Simulation summary

Calculations on TiSnF6 (space group Fm-3m) with r²SCAN yield a modulus of rigidity (G) of 14.9 GPa, a modulus of elasticity of 41.0 GPa, a transverse contraction ratio of 0.38, a density of 3.01 g/cm^3, a bulk modulus of 55.9 GPa and an elastic anisotropy index Aᵁ of 15.
Calculations on BaCaNiF7 (space group P21/c) with r2SCAN+U yield an energy above the convex hull of 58 meV/atom and a density of 4.38 g/cm^3.
Calculations on NdFe2Al (space group Pmma) with r²SCAN (remark: 4f moments left out; the magnetic order is undecided) yield a total magnetic moment per atom of 1.0 μB/atom.
With GGA-PBEsol, we obtain for Rb2CsNbO4 (space group I-42m) ([001]–[100] shear strain: +4.5%) an average nearest-neighbor distance ⟨d_NN⟩ of 2.214 Å, a min. Cs–1NN distance of 3.006 Å and a first-shell Cs bond distance (max.) of 3.006 Å.
With r2SCAN with HSE06 band edges, we obtain for the N-terminated diamond (100)–Zr2Cu interface (remark: this method failed its lab check) a Schottky barrier to the conduction band of 3.91 eV and a Schottky barrier to the valence band of 1.38 eV.
Calculations on La2Pt4GeP3 (space group P-4m2) with r²SCAN yield a ρλ product along the least favorable axis of 33.2 ×10⁻¹⁶ Ω m².
Calculations on substitutional magnesium paired with substitutional tin in diamond (carbon) with HSE06 (remark: shallow levels aren't counted) yield a highest stable charge state of 2 e and a lowest stable charge state of -2 e.
With GGA-PBEsol, we obtain for SnBi2As2S7 (space group Cm) a mean atomic volume of 22 Å³/atom.
With r²SCAN, we obtain for InIr2O6 (space group P2_1/m) a Pugh's ductility index (B/G) of 2.35, a longitudinal speed of sound of 5.67 km/s, a transverse sound velocity of 2.95 km/s, a mean sound speed of 3.31 km/s, a characteristic Debye temperature Θ of 436 K and a minimum lattice thermal conductivity κ_min of 1.3 W m-1 K-1.
With r²SCAN, we obtain for SnSi2O6 (space group C2/c) an ω_LO,max of 1210 cm⁻¹.
With r²SCAN, we obtain for Sr3Tl5 (space group Cmcm) a thallium 6s occupation number per atom of 1.6, an E_F-referenced center of mass of the occupied Tl 6s partial DOS of -6.32 eV, a thallium 6p occupation number per atom of 2.3 and an E_F-referenced center of mass of the occupied Tl 6p partial DOS of -1.77 eV.
With r²SCAN, we obtain for Sc6Ru5As (space group Immm) a wavelength of the dip in R(λ) of 480 nm and a dip reflectivity R_dip of 42 %.
With r2SCAN+SOC, we obtain for holes in PtS2 (space group R-3m) (remark: The undoped crystal's own electrons and holes change the coefficient by 10 μV/K or more up to 10¹⁸ per cm³ at 900 K, and the second set's often at heavier doping and lower temperature too. Those values hang on the gap, and on giving electrons and holes the same relaxation time. r2SCAN usually makes a gap too narrow. HSE06 gives these bands a gap of 1.77 eV) a maximum S²σ/τ at 300 K of 40 ×10¹⁰ W/(m K² s), a maximum S²σ/τ at 600 K of 71 ×10¹⁰ W/(m K² s) and a maximum S²σ/τ at 900 K of 89 ×10¹⁰ W/(m K² s).
Calculations on holes in HgGa2Se2 (space group R-3m) with r2SCAN+SOC yield a max. power factor/τ (Seebeck magnitude ≥ 100 μV/K, T = 900 K) of 41 ×10¹⁰ W/(m K² s).
Calculations on LaMgIrIn3 (space group Pmma) with r²SCAN yield a DOS at the Fermi level of 0.41 per eV per atom.
Calculations on the Si (111)–TiSi interface, with Te segregation with r2SCAN with HSE06 band edges (remark: this method failed its lab check) yield a Schottky barrier to the conduction band of 0.19 eV and a Schottky barrier to the valence band of 0.93 eV.